DFT results

CrMoO₄Cl (space group C2/m) by r2SCAN+U → hole mass (along a) 7.4 m_e, hole mass (along b) 7.5 m_e
Ag₂ZnIn (space group I4̄m2) by MACE-MPA-0 (machine-learned potential) → elastic constant C44 15.50 GPa, Poisson's ratio (Hill average) 0.407, longitudinal speed of sound in a polycrystal 3.062 km/s, transverse speed of sound in a polycrystal 1.210 km/s, elastic Debye temperature 154.2 K